formula & case & functional & remark & site-to-site spread (1σ) of the (0/-1) transition level above the valence band maximum [eV] \\
\hline
amorphous GeO2 & Ga on Ge's site & HSE & this method failed its lab check; a learned potential made the glass & 0.22 \\